First-principles data

Formula, Space group, Theory, Slope of ln(magnetic moment) vs. ln(volume), Incompressibility K [GPa]
tetragonal SrMnNiGe2, No. 119, r²SCAN, 0.44, 72.6